According to GFN1-xTB (tight binding), NbMoS4 in Amm2 (remark: doubtful: it relaxed to a cell whose proportions differ from the given one's by over 8%) has a lowest optical-branch frequency at the BZ center (negative for an imaginary mode) of 118.2 cm^-1.
At the N12 level, stannite-type Cu2ZnSnS4 shows a lowest optical-branch frequency at the BZ center (negative for an imaginary mode) of 79.08 cm^-1.
At the PET-MAD-S 1.6 (machine-learned potential) level, KAg2YCl6 in R-3 shows a lowest optical-branch frequency at the BZ center (negative for an imaginary mode) of 36.20 cm^-1.
At the PET-MAD-S 1.6 (machine-learned potential) level, LiBa2AgSb2 in P-6m2 shows a lowest optical-branch frequency at the BZ center (negative for an imaginary mode) of 60.67 cm^-1.
According to PBEsol, Sr2MnTeO6 in I4/m (remark: not the ground state) has a lowest optical-branch frequency at the BZ center (negative for an imaginary mode) of -44.40 cm^-1.
According to HSE06, Lu4InGaN2 in P-6m2 has a lowest optical-branch frequency at the BZ center (negative for an imaginary mode) of 45.32 cm^-1.
At the GFN1-xTB (tight binding) level, GaAl4P5 in I-4 shows a lowest optical-branch frequency at the BZ center (negative for an imaginary mode) of 117.1 cm^-1.
According to PBEsol, CuAgHgSnSe2Te2 in C2 (+1.6% biaxial strain in the (010) plane, other dimensions held) has a lowest optical-branch frequency at the BZ center (negative for an imaginary mode) of 26.83 cm^-1.
According to PBEsol, Ti4CuAgAl6 in C2/m has a lowest optical-branch frequency at the BZ center (negative for an imaginary mode) of 105.5 cm^-1.
At the PET-MAD-S 1.6 (machine-learned potential) level, A15 V3Si in Pm-3n (-1% uniaxial strain along [110]) shows a lowest optical-branch frequency at the BZ center (negative for an imaginary mode) of 171.9 cm^-1.
At the PET-OMAD-S (machine-learned potential) level, Hg4SSe3 in P-4m2 shows a lowest optical-branch frequency at the BZ center (negative for an imaginary mode) of 12.88 cm^-1.
At the r2SCAN level, AuPdAgIn in Pmmm shows a lowest optical-branch frequency at the BZ center (negative for an imaginary mode) of 75.36 cm^-1.